Th(SeO3)2 (thorium selenite) in C2/c was studied in r2SCAN+rVV10, where its volume of the conventional unit cell equals 573.5 Å³ and its number of atoms in the cell equals 36.

intermetallic Cr5Re2 in I4/mmm was studied in vdW-DF2, where its cell volume (Z = 2) equals 185.3 Å³.

Within DFT (PBE), ScN (scandium nitride) in P63/mmc is found to have a volume of the unit cell (4 atoms) of 53.93 Å³.

Within PET-OMAD-S (machine-learned potential), GeSb2SeTe3 in Imm2 is found to have a cell volume V of 418.1 Å³, a number of formula units Z of 2 and a volume per atom of 29.86 Å³.

Within PET-OMAD-S+D3(BJ) (machine-learned potential), ordered Cd0.5Zn0.5Te in P3m1 is found to have a cell volume V of 119.6 Å³ and a number of atoms in the cell of 4.

B5CaF3O7 in Cmc21 was studied in r2SCAN meta-GGA, where its cell volume (Z = 4) equals 659.2 Å³.

gamma-copper iodide in F-43m was studied in PET-OMATPES (a learned potential that was trained on r2SCAN), at its own relaxed structure and not DFT's, where its unit cell volume equals 217.8 Å³, its number of atoms in the cell equals 8 and its volume per atom equals 27.22 Å³.

Nb3VO10 in C2/c was studied in r2SCAN meta-GGA, where its unit cell volume (56 atoms) equals 764.4 Å³.

Within optPBE-vdW, GeSb2Se2Te2 in R-3m is found to have a volume of the conventional unit cell (hexagonal axes, Z = 3) of 598.6 Å³ and a volume per atom of 28.51 Å³.

Within DFT-LDA, Fe2CuAlC in P4/mmm is found to have a unit cell volume of 50.85 Å³ and a number of atoms in the cell of 5.

Within r2SCAN+U, barium zinc molybdenum oxide (Ba2ZnMoO6) in Fm-3m is found to have a unit cell volume (40 atoms) of 533.6 Å³.

Within SevenNet-0 (machine-learned potential), GeSSn4Te4 in R3m is found to have a unit-cell volume (hexagonal axes) of 924.3 Å³ and a number of formula units Z of 3.